Calculated properties

BaAs (P63/mmc) by optPBE-vdW → calculated band-gap energy 0.00 eV